DFT results

orthorhombic CaMg3CuSe5 in Imm2 | r2SCAN | cell volume V: 418.8 Å³ | number of atoms in the cell: 20 | volume per atom: 20.94 Å³